First-principles data

At the PBEsol level, BiCdP [I2$_{1}$2$_{1}$2$_{1}$] shows a volume of the conventional unit cell (Z = 4) of 316.9 Å³.
According to PBEsol, Au$_{2}$CsPO$_{4}$ [I$\bar{4}$2m] has a volume of the unit cell (Z = 2) of 247.9 Å³.